Computed values

Ni(HCO₃)₂ (P2₁/c, monoclinic), neutral O monovacancy
functional: r²SCAN+U
net moment change per monovacancy (ΔM_vac): 0.00 Bohr magnetons

BaIr₂ (P4₁32, cubic), neutral Ir monovacancy
functional: r²SCAN
net moment change per monovacancy (ΔM_vac): 0.00 Bohr magnetons

YScSe₃ (Cmcm, orthorhombic), neutral Sc monovacancy
functional: r²SCAN
net moment change per monovacancy (ΔM_vac): 0.00 Bohr magnetons

FeAl₇(BAs₄O₁₆)(AsO₄)₅ (C2, monoclinic), neutral O monovacancy
functional: r²SCAN+U
net moment change per monovacancy (ΔM_vac): 0.00 Bohr magnetons

NaZr₄S₈ (R-3m, rhombohedral), neutral S monovacancy
functional: r²SCAN
net moment change per monovacancy (ΔM_vac): 0.00 Bohr magnetons

Rh₂PtBi₂Sb (P6₃/mmc, hexagonal), neutral Pt monovacancy
functional: r²SCAN+rVV10
net moment change per monovacancy (ΔM_vac): 0.00 Bohr magnetons